Calculated properties

[r²SCAN] K₂Nd₂IrO₇ (R3̄c, no. 167), T/K = 300: median mean free path (MFP) of heat-conducting phonons = 38 nm, median group velocity v_g of the heat carriers = 2.3 km s⁻¹, κ-weighted median phonon relaxation time = 12 ps
[r2SCAN+rVV10 with HSE06 band edges] cubic NdHg(110)/tetragonal LaOF(001) interface (remark: this method failed a lab check: a barrier's change between two metals on one substrate; 4f levels left out): electron barrier height = 2.15 eV, hole barrier height = 4.25 eV
[r2SCAN+U] Ca₂Cr₂O₇ (C2/m, no. 12): Cr 3d PDOS per atom integrated over occupied states = 3.9, chromium 3d band centre (filled states only, valence band top at zero) = -4.84 eV, O 2p PDOS per atom integrated over occupied states = 4.9, oxygen 2p band centre (filled states only, valence band top at zero) = -3.89 eV
[r²SCAN] Ba₂PdAg₂ (C2/m, no. 12): N_5d(E_F) of Ba in states/(eV·Ba atom) = 0.63, N_4d(E_F) of Pd in states/(eV·Pd atom) = 0.14, N_4d(E_F) of Ag in states/(eV·Ag atom) = 0.028